Calculated properties

r2SCAN run on LaRhGa₁₁ (space group C2/m) finished: volume = 18 Å³ per atom
r2SCAN run on Ti₂Mn₂RhIrGe₂ (space group P4̄m2) finished: volume = 13 Å³ per atom
r2SCAN+U run on TlBi₂CrO₆ (space group R3) finished: volume = 14 Å³ per atom
r2SCAN run on SrIr₆Si₄ (space group P6̄m2) finished: volume = 15 Å³ per atom
PET-OMAD-S+D3(BJ) (machine-learned potential) run on Hf3ZrS5Se3 (space group P3m1) finished: volume = 21 Å³ per atom
r2SCAN run on ordered GeSe₀.₈S₀.₂ (space group C2/m) finished: volume = 22 Å³ per atom
r2SCAN run on ordered MgSn₀.₅Si₀.₅P₂ (space group I4̄) finished: volume = 23 Å³ per atom
r2SCAN run on Sr₂BaIn (space group P4mm) finished: volume = 47 Å³ per atom